First-principles data

LiAlS2 in #33 was studied in r2SCAN with spin–orbit coupling, where its valence-band spin splitting equals 0.00 meV, its valence-band linear Rashba/Dresselhaus spin-splitting coefficient equals 0.09 eV Å and its conduction-band spin splitting Δ_c equals 2 meV.

LuCo3 in #166 was studied in r2SCAN with spin–orbit coupling, where its magnetic anisotropy constant K equals 3.31 MJ/m³, its magnetocrystalline anisotropy energy equals 0.39 meV per magnetic atom, its μ₀H_K equals 9.5 T, its dimensionless magnetic hardness (κ) equals 2.32, its upper bound on (BH)_max equals 154 kJ/m³ and its magnetic polarization J (spin only) equals 0.88 T.